First-principles data

r²SCAN+rVV10 run on hexagonal Ba3Sr3As4P2 in P-62m, no. 189 (remark: without LO-TO splitting) finished: maximum zone-center phonon frequency (no LO-TO splitting) = 363 cm-1
r2SCAN run on CaMgAl in P4/nmm, at 2 GPa (remark: without LO-TO splitting) finished: maximum zone-center phonon frequency (no LO-TO splitting) = 281 cm-1
PBEsol run on BaTaNO2 in P4mm (remark: without LO-TO splitting) finished: maximum zone-center phonon frequency (no LO-TO splitting) = 677 cm-1
PBEsol run on CdHg2Zn2Se5 in R3m (remark: without LO-TO splitting) finished: maximum zone-center phonon frequency (no LO-TO splitting) = 222 cm-1
PET-OMat-S (machine-learned potential) run on HfAu2 in P6/mmm, on the lattice of HfCu2 (remark: without LO-TO splitting) finished: maximum zone-center phonon frequency (no LO-TO splitting) = 272 cm-1
r²SCAN+rVV10 run on rhombohedral YInSe2 in R-3m, no. 166 (remark: without LO-TO splitting) finished: maximum zone-center phonon frequency (no LO-TO splitting) = 204 cm-1
r2SCAN run on tetragonal Ti8ON4 in P-4m2, no. 115 (remark: without LO-TO splitting) finished: maximum zone-center phonon frequency (no LO-TO splitting) = 657 cm-1
r2SCAN run on monoclinic Y(CH3ON)2(HCO2)3 in C2, no. 5 (remark: without LO-TO splitting) finished: maximum zone-center phonon frequency (no LO-TO splitting) = 3550 cm-1
r2SCAN run on cubic silver orthothiophosphate in P-43n, no. 218 (remark: has imaginary modes; without LO-TO splitting) finished: maximum zone-center phonon frequency (no LO-TO splitting) = 526 cm-1
BEEF-vdW run on triclinic GaBr2I in P-1, no. 2, at 4 GPa (remark: without LO-TO splitting) finished: maximum zone-center phonon frequency (no LO-TO splitting) = 305 cm-1
PET-OMat-S (machine-learned potential) run on trigonal Mn2Pt3Zn in P-3m1, no. 164 (remark: not the ground state; without LO-TO splitting) finished: maximum zone-center phonon frequency (no LO-TO splitting) = 219 cm-1
PBEsol run on Zr2N2Se in P63/mmc, at 12 GPa (remark: without LO-TO splitting) finished: maximum zone-center phonon frequency (no LO-TO splitting) = 655 cm-1
r2SCAN run on orthorhombic Cu2SnSe2S in Cmc2_1, no. 36 (remark: without LO-TO splitting) finished: maximum zone-center phonon frequency (no LO-TO splitting) = 286 cm-1
HSE06 run on cubic CdZrCu4 in F-43m, no. 216 (remark: without LO-TO splitting) finished: maximum zone-center phonon frequency (no LO-TO splitting) = 298 cm-1
PET-OMAD-S (machine-learned potential) run on TaV2N3 in P31m (remark: without LO-TO splitting) finished: maximum zone-center phonon frequency (no LO-TO splitting) = 608 cm-1
r²SCAN+D3(BJ) run on P2SSe2 in C2/m, on the lattice of As2SSe2 (remark: without LO-TO splitting) finished: maximum zone-center phonon frequency (no LO-TO splitting) = 484 cm-1
PBEsol run on tetragonal Hf2MnRh in P4/mmm, no. 123, uniaxial strain ∥ [110]: -1.6% (remark: without LO-TO splitting) finished: maximum zone-center phonon frequency (no LO-TO splitting) = 240 cm-1
r²SCAN+U run on tetragonal BiMnO4 in I4_1/amd, no. 141 (remark: has imaginary modes; without LO-TO splitting) finished: maximum zone-center phonon frequency (no LO-TO splitting) = 793 cm-1
PET-OMat-S (machine-learned potential) run on orthorhombic SrIrZn in Imma, no. 74 (remark: without LO-TO splitting) finished: maximum zone-center phonon frequency (no LO-TO splitting) = 182 cm-1
r2SCAN run on trigonal Cs2InScS4 in P-3m1, no. 164 (remark: without LO-TO splitting) finished: maximum zone-center phonon frequency (no LO-TO splitting) = 341 cm-1
r2SCAN run on gurimite (barium orthovanadate), -1.5% (0001) biaxial strain, out-of-plane dimension fixed (remark: without LO-TO splitting) finished: maximum zone-center phonon frequency (no LO-TO splitting) = 879 cm-1
MACE-MPA-0 (machine-learned potential) run on tetragonal CsKOsO4 in I-4, no. 82 (remark: without LO-TO splitting) finished: maximum zone-center phonon frequency (no LO-TO splitting) = 859 cm-1
PET-OMat-S (machine-learned potential) run on tetragonal RePd5Pb in P4/mmm, no. 123 (remark: without LO-TO splitting) finished: maximum zone-center phonon frequency (no LO-TO splitting) = 214 cm-1
PBEsol run on orthorhombic Cs2PbO3 in Cmc2_1, no. 36 (remark: without LO-TO splitting) finished: maximum zone-center phonon frequency (no LO-TO splitting) = 568 cm-1